First-principles data

| crystal | space group | case | theory | computed bandgap [eV] |
|---|---|---|---|---|
| Bi4Se4I3Cl | Cm | - | HSE06+D3(BJ) | 1.84 |
| Cs5AtCl4 | I4/m | - | HSE06 hybrid DFT | 4.69 |
| Ni4In3Sn3 | P2/m | m/n superlattice, m = 1, n = 1 | HSE06 hybrid DFT | 0.00 |
| GaAl4N2P3 | I-4m2 | +0.8% biaxial strain in the (001) plane | HSE06 hybrid DFT | 0.68 |